DFT results

When VNi (P4/mmm, tetragonal) (+0.5% strain applied along the [001] axis) is calculated with TM, the density of states N(E) averaged over approximately EF ± 0.2 eV is 0.908 states/eV per atom, the average vF is 3.638 10⁵ m/s, the strain energy is 0.172 meV/atom and the σ_uniaxial (tensile > 0) is 1.285 GPa.
When CoNiCd2 (P4/mmm) is calculated with optB88-vdW, the density of states N(E) averaged over approximately EF ± 0.2 eV is 0.866 states/eV per atom and the average vF is 2.391 10⁵ m/s.
We ran rVV10 on Ni₂ZnGe (P4/mmm, tetragonal) and found that its density of states N(E) averaged over approximately EF ± 0.2 eV is 0.494 states/eV per atom and its average vF is 5.356 10⁵ m/s.
When HfPd₂ (P6/mmm, hexagonal) is calculated with r²SCAN, the density of states N(E) averaged over approximately EF ± 0.2 eV is 0.743 states/eV per atom and the average vF is 5.511 10⁵ m/s.
We ran r²SCAN on VGaCo₂ (P4/mmm, tetragonal) and found that its density of states N(E) averaged over approximately EF ± 0.2 eV is 0.602 states/eV per atom, its average vF is 2.346 10⁵ m/s, its spin polarization P close to the Fermi level is 93.89 % and its largest atomic spin magnetic moment is 0.984 μ_B.
When TiCo5Al4 (P4/mmm) (+3% uniaxial strain along [110]) is calculated with OFR2, the density of states N(E) averaged over approximately EF ± 0.2 eV is 0.372 states/eV per atom, the spin polarization P close to the Fermi level is 30.00 % and the largest atomic spin magnetic moment is 0.454 μ_B.
We ran SOGGA on Ir₂RhAl₈ (001) (Immm, orthorhombic) (5.7 Å thick) and found that its density of states N(E) averaged over approximately EF ± 0.2 eV is 0.359 states/eV per atom.
We ran WC on Co₅Ni₂ (C2/m, monoclinic) and found that its density of states N(E) averaged over approximately EF ± 0.2 eV is 0.988 states/eV per atom, its spin polarization P close to the Fermi level is -70.09 % and its largest atomic spin magnetic moment is 1.630 μ_B.
We ran r²SCAN on B20 PtAl (P213) (+1.5% uniaxial strain along [110]) and found that its density of states N(E) averaged over approximately EF ± 0.2 eV is 0.194 states/eV per atom, its strain energy is 2.177 meV/atom and its σ_uniaxial (tensile > 0) is 3.133 GPa.
When BaCu₂As₂ (P4/nmm, tetragonal) (applied [001]–[100] shear of +1.2%) is calculated with LDA, the density of states N(E) averaged over approximately EF ± 0.2 eV is 0.368 states/eV per atom, the strain energy is 0.585 meV/atom and the stress in shear is 0.812 GPa.
We ran HSE06+D3(BJ) on CdTlF6 (P-1) and found that its density of states N(E) averaged over approximately EF ± 0.2 eV is 0.306 states/eV per atom.
We ran LDA on AgNiAl₂ (Pmma, orthorhombic) and found that its density of states N(E) averaged over approximately EF ± 0.2 eV is 0.309 states/eV per atom.
We ran PBEsol on Co₂Sb₃ (112̄0) (R3̄c, rhombohedral) (9.6 Å thick) and found that its density of states N(E) averaged over approximately EF ± 0.2 eV is 0.721 states/eV per atom.
When a (101) slab of Mg₂Y₃Sc (~14 Å slab cut parallel to {301} of the tetragonal parent structure, with In occupying the outermost Mg sites) is calculated with BLYP, the density of states N(E) averaged over approximately EF ± 0.2 eV is 1.404 states/eV per atom.
We ran vdW-DF on IrCuS₄ (Cmmm, orthorhombic) and found that its density of states N(E) averaged over approximately EF ± 0.2 eV is 1.146 states/eV per atom.
When VMo₄ (0001) (R3̄m, rhombohedral) (8.9 Å thick) is calculated with r²SCAN, the density of states N(E) averaged over approximately EF ± 0.2 eV is 0.909 states/eV per atom.
When 2H-tantalum disulphide (P6₃/mmc, hexagonal) (+3% strain applied along the [112̄0] axis) is calculated with BEEF-vdW, the density of states N(E) averaged over approximately EF ± 0.2 eV is 0.821 states/eV per atom, the strain energy is 8.461 meV/atom and the σ_uniaxial (tensile > 0) is 4.262 GPa.
We ran r²SCAN on TiCoSi (P6̄2m, hexagonal) ((101̄0) in-plane biaxial strain of -4.5%, no out-of-plane cell relaxation) and found that its density of states N(E) averaged over approximately EF ± 0.2 eV is 0.658 states/eV per atom, its strain energy is 88.30 meV/atom and its average in-plane normal stress (+ tensile, − compressive) is -26.82 GPa.
We ran PBEsol on Cu₃Al₄ (112̄0) (R3m, rhombohedral) (4.1 Å thick) (remark: doubtful: the cells may differ in a second way, such as a distortion that only some of them made, so their differences needn't come from the stated change) and found that its density of states N(E) averaged over approximately EF ± 0.2 eV is 0.401 states/eV per atom.
We ran HSE06 on CrCo₂ (Cmcm, orthorhombic) ((001) in-plane biaxial strain of +2%, no out-of-plane cell relaxation) and found that its density of states N(E) averaged over approximately EF ± 0.2 eV is 0.627 states/eV per atom, its strain energy is 17.55 meV/atom and its average in-plane normal stress (+ tensile, − compressive) is 13.12 GPa.
When h-ditungsten trinitride is calculated with optB88-vdW, the density of states N(E) averaged over approximately EF ± 0.2 eV is 0.399 states/eV per atom.
When Ni₃InSn₂ (P6/mmm, hexagonal) is calculated with HSE06 (remark: doubtful), the density of states N(E) averaged over approximately EF ± 0.2 eV is 0.220 states/eV per atom.
When a (100) slab of ZrAgAl (≈11 Å thick, Ag → Zn substitution at the outermost Ag sites) is calculated with HISS, the density of states N(E) averaged over approximately EF ± 0.2 eV is 0.336 states/eV per atom.
We ran PBEsol on a (0001) film of HfTa2Nb2 (about 10 Å thick (on the ordered crystal's own axes), with Mo for the outermost Ta) and found that its density of states N(E) averaged over approximately EF ± 0.2 eV is 1.175 states/eV per atom.
We ran r2SCAN+rVV10 on tantalum diboride (TaB₂) (Pmmn, orthorhombic) (at the lattice parameters of WB₂) and found that its density of states N(E) averaged over approximately EF ± 0.2 eV is 0.458 states/eV per atom.
We ran HSEsol on ordered Ta₀.₅Nb₀.₅Pd₂ (Cmmm, orthorhombic) ((001) plane strained biaxially by +1%) and found that its density of states N(E) averaged over approximately EF ± 0.2 eV is 0.347 states/eV per atom, its strain energy is 4.399 meV/atom and its average in-plane normal stress (+ tensile, − compressive) is 4.530 GPa.
When MgSnTe2 (R-3m) (at 0.5 GPa) is calculated with LDA, the density of states N(E) averaged over approximately EF ± 0.2 eV is 0.040 states/eV per atom.
We ran r²SCAN on InB₂NSb₂ (P3m1, trigonal) and found that its density of states N(E) averaged over approximately EF ± 0.2 eV is 0.075 states/eV per atom, its polycrystalline shear modulus in the Voigt-Reuss-Hill approximation is 63.70 GPa, its VRH-averaged elastic modulus E is 157.1 GPa, its C11 is 202.6 GPa, its C12 is 54.44 GPa and its C13 is 36.56 GPa.
We ran PBEsol on RuPt₄NiSi₄ (Amm2, orthorhombic) and found that its density of states N(E) averaged over approximately EF ± 0.2 eV is 0.471 states/eV per atom.
When HfPt₂Si₂ (I4/mmm, tetragonal) is calculated with r²SCAN, the density of states N(E) averaged over approximately EF ± 0.2 eV is 0.552 states/eV per atom.
When NbSi (P2₁3, cubic) is calculated with PBEsol, the density of states N(E) averaged over approximately EF ± 0.2 eV is 0.512 states/eV per atom.
When Hf₂InN (R3̄m, rhombohedral) (-1% strain applied along the [112̄0] axis) is calculated with WC, the density of states N(E) averaged over approximately EF ± 0.2 eV is 0.344 states/eV per atom.